First-principles data

Within MACE-MPA-0 (machine-learned potential), CrB-type nickel monoboride is found to have a conventional cell volume (Z = 4) of 63.52 Å³.
Rb3KMg2F9 in P-3m1, no. 164 was studied in r2SCAN meta-GGA, where its conventional cell volume (Z = 1) equals 239.1 Å³.
AuGaSTe in Cc was studied in AM05, where its conventional cell volume equals 408.5 Å³, its number of formula units Z equals 4 and its volume per atom equals 25.53 Å³.
SrAs in P-62m was studied in DFT (PBEsol), where its conventional cell volume equals 359.5 Å³, its number of formula units Z equals 6 and its volume per atom equals 29.95 Å³.
zinc-blende aluminium nitride was studied in PBEsol+D3, where its conventional cell volume equals 83.39 Å³ and its number of atoms in the cell equals 8.
CsRbMg2F6 in P-6m2 was studied in PET-MAD-S 1.6+D3(BJ) (machine-learned potential), where its conventional cell volume equals 164.5 Å³ and its number of formula units Z equals 1.
Rh2As in Fm-3m was studied in MACE-MPA-0 (machine-learned potential), where its conventional cell volume (Z = 4) equals 186.4 Å³.
Within r2SCAN meta-GGA, Li4ScHf2N5 in P21/m is found to have a conventional cell volume of 486.2 Å³ and a number of formula units Z of 4.
Within DFT (PBE), YInGa2O6 in Cm is found to have a conventional cell volume of 255.6 Å³, a number of formula units Z of 2 and a volume per atom of 12.78 Å³.
Ga6SbAs5 in Cm, no. 8 was studied in HSE06 hybrid DFT, where its conventional cell volume equals 581.3 Å³ and its number of formula units Z equals 2.
Within DFT (PBEsol), NiPt in R-3m, no. 166 is found to have a conventional cell volume (hexagonal axes) of 78.02 Å³, a number of atoms in the cell of 6 and a volume per atom of 13.00 Å³.
Within PBE+U, BaSrZrTiO6 in Pmmm, no. 47 is found to have a conventional cell volume of 139.0 Å³ and a number of formula units Z of 1.
Sr5Ca3Ni4 in P1, no. 1 was studied in r2SCAN meta-GGA, where its conventional cell volume equals 406.6 Å³, its number of formula units Z equals 1 and its volume per atom equals 33.88 Å³.
GeO in P212121 was studied in r2SCAN+rVV10, where its conventional cell volume (Z = 8) equals 237.6 Å³ and its volume per atom equals 14.85 Å³.
Within r2SCAN meta-GGA, Zr4SnB2N2 in R3m, no. 160 is found to have a conventional cell volume (hexagonal axes) of 370.7 Å³, a number of atoms in the cell of 27 and a volume per atom of 13.73 Å³.
MgCdO2 in P-4m2, no. 115 was studied in DFT (PBEsol), where its conventional cell volume equals 55.73 Å³ and its number of formula units Z equals 1.
Within r2SCAN meta-GGA, SnSiO4 in Pmmm, no. 47 is found to have a conventional cell volume of 120.7 Å³ and a number of formula units Z of 2.
HfZr3N2 in Amm2, no. 38 was studied in r2SCAN+rVV10, where its conventional cell volume equals 190.1 Å³ and its number of formula units Z equals 2.
Within HSE06 hybrid DFT, Cd4Hg3S6Se in R3m is found to have a conventional cell volume (hexagonal axes) of 1099 Å³, a number of formula units Z of 3 and a volume per atom of 26.17 Å³.
Ca2GeS4 in P2_1/m, no. 11 was studied in HSE06 hybrid DFT, where its conventional cell volume (14 atoms) equals 324.0 Å³.
metaboric acid in P2_1, no. 4 was studied in r2SCAN meta-GGA, where its conventional cell volume (Z = 4) equals 111.5 Å³.
Hg2CdSe3 in Cc, no. 9 was studied in r2SCAN+rVV10, where its conventional cell volume equals 691.2 Å³ and its number of formula units Z equals 4.
Within r2SCAN meta-GGA, ZrReSi in P-62m, no. 189 is found to have a conventional cell volume (Z = 3) of 144.1 Å³.
Within r2SCAN meta-GGA, Ti3Ta2NbGe4 in Amm2, no. 38 is found to have a conventional cell volume of 323.5 Å³ and a number of formula units Z of 2.
Within r2SCAN+rVV10, InGe6Se8 in R-3, no. 148 is found to have a conventional cell volume (hexagonal axes, 45 atoms) of 1135 Å³ and a volume per atom of 25.22 Å³.
magnesium hafnate in R3m, no. 160 was studied in DFT (PBE), where its conventional cell volume (hexagonal axes, 15 atoms) equals 212.0 Å³ and its volume per atom equals 14.13 Å³.
Ir2Pt in P-3m1 was studied in r2SCAN meta-GGA, where its conventional cell volume (Z = 1) equals 43.71 Å³.
Within r2SCAN+rVV10, LiAuI2 in P-42m, no. 111 is found to have a conventional cell volume of 261.5 Å³ and a number of formula units Z of 2.
Within r2SCAN meta-GGA, Cd2Pb3Sn3S8 in Pmm2 is found to have a conventional cell volume of 390.4 Å³ and a number of formula units Z of 1.
Cd2SeS in P-4m2 was studied in PBE+D3, where its conventional cell volume equals 106.4 Å³ and its number of atoms in the cell equals 4.
ZrTe in I41md was studied in rev-vdW-DF2, where its conventional cell volume (Z = 4) equals 192.2 Å³.
AgCuAl2Te4 in I-42m was studied in HSE06 hybrid DFT, where its conventional cell volume equals 465.4 Å³, its number of formula units Z equals 2 and its volume per atom equals 29.08 Å³.